DFT results

Zr2CuZn6 in P-3m1 | r2SCAN | unit cell volume (9 atoms): 140.8 Å³
KYCuBr6 in C2 | r2SCAN+U+rVV10 | unit cell volume (18 atoms): 585.0 Å³ | volume per atom: 32.50 Å³
calcium disulfide in Immm | WC | unit cell volume: 136.6 Å³ | number of formula units Z: 2
Ga6P3SbAs2 in C2 | PET-OMAD-S (machine-learned potential) | unit cell volume: 532.9 Å³ | number of formula units Z: 2
Ba2Pt3O8 in R-3m | r2SCAN | unit cell volume (hexagonal axes): 607.6 Å³ | number of formula units Z: 3
Ta2BAs in P63/mmc | r2SCAN+rVV10 | unit cell volume (Z = 2): 116.7 Å³
Cu2ZrS3 in Cm | r2SCAN | unit cell volume (12 atoms): 212.0 Å³ | volume per atom: 17.66 Å³
Sc2ZrInO in P4/mmm | MACE-MPA-0 (machine-learned potential) | unit cell volume (Z = 1): 90.80 Å³
GaAlN2 in R3m | PBEsol | unit cell volume (hexagonal axes): 131.3 Å³ | number of formula units Z: 3
LiLaI2 in P63/mmc | r2SCAN+rVV10 | unit cell volume (8 atoms): 239.4 Å³
ScLaNi4 in F-43m | vdW-DF2 | unit cell volume (Z = 4): 397.9 Å³
Rb3Lu2InO6 in C2/m | HSE06 | unit cell volume: 386.6 Å³ | number of atoms in the cell: 24
CaCmV2O6 in Pc | r2SCAN+U | unit cell volume (20 atoms): 225.0 Å³
GeSi3O8 in P3m1 | rigid-ion Morse (force field) | unit cell volume: 215.3 Å³ | number of formula units Z: 1 | volume per atom: 17.94 Å³
MgCd2Zn4Te7 in R3m | PBEsol | unit cell volume (hexagonal axes, 42 atoms): 1278 Å³
Na3TeF in Pm-3m | r2SCAN | unit cell volume: 101.6 Å³ | number of formula units Z: 1 | volume per atom: 20.33 Å³
TiAgGa2 in P3m1 | MACE-MPA-0 (machine-learned potential) | unit cell volume: 68.59 Å³ | number of atoms in the cell: 4 | volume per atom: 17.15 Å³
Ti3Si in Cmcm | optB88-vdW | unit cell volume (Z = 4): 247.8 Å³
CoAg7 in Fm-3m | r2SCAN (remark: not the ground state) | unit cell volume (32 atoms): 537.9 Å³
Cu2CdHfSe2Te2 in Fmm2 | MACE-MPA-0 (machine-learned potential) | unit cell volume: 895.1 Å³ | number of atoms in the cell: 32
ZrSn3S6Te2 in P3m1 | HSE06+D3(BJ) | unit cell volume: 281.4 Å³ | number of atoms in the cell: 12 | volume per atom: 23.45 Å³
aluminum arsenate in I41md | PBE | unit cell volume (24 atoms): 224.4 Å³ | volume per atom: 9.350 Å³
rock-salt aluminum nitride | PBE+D2 | unit cell volume: 66.29 Å³ | number of formula units Z: 4
Ti5ZnB3N2 in Cmcm | PBEsol | unit cell volume: 450.1 Å³ | number of formula units Z: 4 | volume per atom: 10.23 Å³
BiGaO3 in R-3 | revPBE (remark: doubtful: it relaxed to a cell whose proportions differ from the given one's by over 8%) | unit cell volume (hexagonal axes): 445.6 Å³ | number of atoms in the cell: 30
TiCo in Pm-3m | PET-OMat-S (machine-learned potential) | unit cell volume: 26.52 Å³ | number of formula units Z: 1 | volume per atom: 13.26 Å³
PdNiGe in P4/nmm | PBE | unit cell volume: 84.44 Å³ | number of formula units Z: 2
Hf2V2CN2 in Imm2 | BEEF-vdW | unit cell volume (Z = 2): 166.5 Å³
Hg6SSe5 in Cm | PET-OMAD-S+D3(BJ) (machine-learned potential) | unit cell volume: 655.0 Å³ | number of atoms in the cell: 24
CrVO3 in R3c | PBE | unit cell volume (hexagonal axes): 293.7 Å³ | number of formula units Z: 6
TaPt2 in Cmcm | SevenNet-0 (machine-learned potential) | unit cell volume: 198.2 Å³ | number of formula units Z: 4 | volume per atom: 16.52 Å³
KYS2 in R-3m | SCAN | unit cell volume (hexagonal axes, Z = 3): 308.6 Å³